Simulation summary

Compound	Space group	Functional	Remark	Result
monoclinic As2Se3	-	HSE06 + SOC	-	thermopower S (undoped, best-conducting direction, 900 K) 550 μV/K; Seebeck coefficient α without doping (second most conductive axis, T = 900 K) -490 μV/K; zero-doping Seebeck coefficient at 900 K in the third most conductive principal direction -558 μV/K
BeSnSb2	I-42d	r2SCAN + SOC	The undoped crystal's own electrons and holes change the coefficient by 10 μV/K or more up to 10¹⁹ per cm³ at 300 K, up to 10¹⁹ at 600 K and up to 10²⁰ at 900 K, and the second set's often at heavier doping and lower temperature too. Those values hang on the gap, and on giving electrons and holes the same relaxation time. r2SCAN usually makes a gap too narrow. HSE06 gives these bands a gap of 0.37 eV	Seebeck coefficient along a at zero doping and T = 300 K -47 μV/K; Seebeck coefficient along a at zero doping and T = 600 K -37 μV/K; Seebeck coefficient along a at zero doping and T = 900 K -33 μV/K; Seebeck tensor component S_cc at room temperature without doping 145 μV/K; Seebeck tensor component S_cc at 600 K without doping 159 μV/K; Seebeck tensor component S_cc at 900 K without doping 154 μV/K
L12 LuAl3	-	HSE06 + SOC	-	intrinsic thermopower at room temperature 1 μV/K; intrinsic thermopower at 600 K 1 μV/K; intrinsic thermopower at 900 K 1 μV/K
Pt3In2	P6_3/mmc, hexagonal	r2SCAN + SOC	The undoped crystal's own electrons and holes change the coefficient by 10 μV/K or more up to 10²¹ per cm³ at 300 K, up to 10²¹ at 600 K and up to 10²¹ at 900 K, and the second set's often at heavier doping and lower temperature too. Those values, of which some even have their sign reversed, hang on the overlap, and on giving electrons and holes the same relaxation time	intrinsic thermopower at room temperature 3 μV/K; intrinsic thermopower at 600 K 0 μV/K; intrinsic thermopower at 900 K -8 μV/K